Calculated properties

formula, space group, system, functional, result
Ga4Se3S, Pmc21, "sheet, 1 layer", r²SCAN+D4, cleavage energy 0.24 J/m²
rhombohedral C3In2N6, No. 167, vacancy on the indium sublattice, HSE06 hybrid DFT, transition level above valence band (-1/-3) 1.80 eV; transition level below conduction band (-1/-3) 1.57 eV
InSnVCl6, P312, -, r²SCAN+U+rVV10, effective density of valence states at 300 K 1.5e+20 per cm³; distance to the next valence band of its spin 0.04 eV; distance to the valence top of the other spin 0.18 eV
Y5Rh4Ir, P4/mmm, -, r2SCAN meta-GGA, wavelength (dip in reflectance) 480 nm; reflectance (dip in reflectance) 31 %
SrMn(SeO3)2, P21/c, -, HSE06 hybrid DFT, electronic permittivity 2.97; refractive index 1.72; birefringence 0.038; reflectance below the gap 0.071; electronic polarisability 15.1 Å³ per formula unit
trigonal CuMgP2Y, No. 156, -, r2SCAN meta-GGA, vibrational free energy (50 K) 39 meV/atom; vibrational free energy (100 K) 36 meV/atom; vibrational free energy (200 K) 20 meV/atom; vibrational free energy (298 K) -5 meV/atom; vibrational free energy (600 K) -125 meV/atom; vibrational free energy (1000 K) -342 meV/atom
monoclinic As4Co3Mg3O16, No. 14, -, r²SCAN+U, electron density of states mass 1.3 m_e; effective density of conduction states at 300 K 3.9e+19 per cm³; distance to the next conduction band of its spin 0.00 eV; hole mass 46 m_e; hole density of states mass 15 m_e; effective density of valence states at 300 K 1.5e+21 per cm³
Ba2ScSbO6, Fm-3m, -, HSE06 hybrid DFT, electronic permittivity 3.99; refractive index 2.00; birefringence 0.000; reflectance below the gap 0.111; electronic polarisability 16.6 Å³ per formula unit